Computed values

Within r2SCAN, an isolated sheet of scandium indium selenide ScIn₂Se₄ (R3̄m, #166) (2 layers) is found to have a work function of 3.89 eV.